Computed values

formula, space group, theory, result
CsTl2SrCl5, "Immm, no. 71", r2SCAN+rVV10 shifted to the HSE06 gap, refractive index n along [100] at λ = 589 nm 1.78; refractive index along the b axis at 589 nm 1.79; refractive index along the c axis at 589 nm 1.85
Rb2CuAs, "Cmcm, no. 63", r2SCAN+rVV10 shifted to the HSE06 gap, refractive index n along [100] at λ = 589 nm 2.56; refractive index along the b axis at 589 nm 3.04; refractive index along the c axis at 589 nm 3.16
Sm2PdO4, Cmce, r2SCAN shifted to the HSE06 gap, refractive index n along [100] at λ = 589 nm 2.10; refractive index along the b axis at 589 nm 2.91; refractive index along the c axis at 589 nm 2.91
C7H5MgNO5, "P21/c, no. 14", r2SCAN+rVV10 shifted to the HSE06 gap, "refractive index along the b axis at 589 nm 1.59; n (λ = 589 nm, E at 12° to c) 1.79; n (λ = 589 nm, E at 19° to a) 1.90"
C20H12AgN3O3, "P-1, no. 2", r2SCAN+rVV10 shifted to the HSE06 gap, "n (λ = 589 nm, E at 34° to c) 1.62; n (λ = 589 nm, E at 28° to a) 1.97; RI (λ = 589 nm, close to the ac-plane normal) 2.62"
K2UBr2Cl4, "C2/m, no. 12", r2SCAN+U shifted to the HSE06 gap, refractive index along the b axis at 589 nm 1.70; refractive index along the c axis at 589 nm 1.70; refractive index at 589 nm normal to the bc plane 1.73
ZnMn3O10, "P-1, no. 2", r2SCAN+U+rVV10 shifted to the HSE06 gap, "refractive index at 589 nm normal to the ab plane 1.88; n (λ = 589 nm, E at 45° to a) 2.21; real part of the refractive index at 589 nm with the electric field 15° off the b axis 2.27"
RbPbScF6, "Imma, no. 74", r2SCAN shifted to the HSE06 gap + spin-orbit coupling, refractive index n along [100] at λ = 589 nm 1.57; refractive index along the b axis at 589 nm 1.62; refractive index along the c axis at 589 nm 1.60
Na2PmYTe4, P2/m, r2SCAN+rVV10 shifted to the HSE06 gap, refractive index at 589 nm normal to the ab plane 2.78; refractive index n along [100] at λ = 589 nm 3.10; refractive index along the b axis at 589 nm 3.10
KNp3O9, "Pm, no. 6", r2SCAN shifted to the HSE06 gap, "refractive index at 589 nm approximately along c* 2.11; n (λ = 589 nm, E at 3° to a) 2.17; refractive index along the b axis at 589 nm 2.26"
K2Al2As2O7, "P-3m1, no. 164", r2SCAN shifted to the HSE06 gap, ordinary refractive index at 589 nm 1.71; refractive index along the c axis at 589 nm 1.65
Cd2PCl2, "P21/c, no. 14", r2SCAN shifted to the HSE06 gap, "refractive index at 589 nm approximately along c* 2.37; refractive index along the b axis at 589 nm 2.38; n (λ = 589 nm, E at 3° to a) 2.38"